DFT (r2SCAN) gives SrBON (space group P2<sub>1</sub>/c) (remark: without LO-TO splitting) a top optical phonon of 1271 cm⁻¹.